{"formula": "(0001) alpha-Sn₄Ir surface", "case": "terminated by 2 Sn over Sn", "xc": "r²SCAN", "vacuum work function [eV]": 4.51}
{"formula": "Bi2GaO5", "sg": "C2/c", "case": "(001) surface, ending in Ga over O", "xc": "r²SCAN", "vacuum work function [eV]": 5.73}
{"formula": "HfZrBi", "sg": "Pnma", "case": "(001) surface, 14.2 Å film", "xc": "BLYP", "vacuum work function [eV]": 2.81}
{"formula": "(103) NbTa₂C₃ surface", "sg": "Immm", "case": "terminated by NbTa2C3 over NbTa2C3", "xc": "r²SCAN", "vacuum work function [eV]": 3.59}
{"formula": "(101) AlFe₈ surface", "sg": "I4/mmm", "xc": "r²SCAN", "vacuum work function [eV]": 4.03}
{"formula": "(001) IrYSi surface", "sg": "Pnma", "case": "terminated by Y over Si", "xc": "r²SCAN", "vacuum work function [eV]": 2.58}
{"formula": "TaNb2Mn3", "sg": "P4/mmm", "case": "(110) surface, 6.4 Å film", "xc": "r²SCAN", "vacuum work function [eV]": 4.50}
{"formula": "(100) SnPd₂Dy surface", "sg": "Fm3̄m", "case": "terminated by DySn over 2 Pd", "xc": "r²SCAN", "vacuum work function [eV]": 3.38}
{"formula": "(0001) D88 V₅Si₃ surface", "case": "terminated by 2 V over V₃Si₃", "xc": "r²SCAN", "vacuum work function [eV]": 3.40}
{"formula": "(201̄) MoZr₅ surface", "sg": "C2/m", "case": "terminated by a half layer of Zr over Zr and Zr", "xc": "r²SCAN", "vacuum work function [eV]": 3.17}
{"formula": "Zr2Sn", "sg": "P63/mmc", "case": "(11-20) surface", "xc": "r²SCAN", "vacuum work function [eV]": 4.06}
{"formula": "Sn₃NbS₈", "sg": "P2/m", "case": "free-standing 2D crystal, thickness of 2 layers", "xc": "r²SCAN", "vacuum work function [eV]": 5.80}